DFT results

Calculations on IrTi4Zr (No. 12) with DFT (r2SCAN) yield a conventional cell volume of 207.2 Å³, a number of atoms in the cell of 12 and a volume per atom of 17.27 Å³.

Calculations on CdHgBeTe3 (No. 44) with DFT (PBEsol) yield a conventional cell volume (Z = 2) of 357.9 Å³ and a volume per atom of 29.83 Å³.

With DFT (PBE), we obtain for Al2Cu3Ag3 (No. 166) a conventional cell volume (hexagonal axes, 24 atoms) of 361.0 Å³.

With PET-OMat-S (machine-learned potential), we obtain for Au4VTa7 (No. 107) a conventional cell volume (24 atoms) of 422.0 Å³.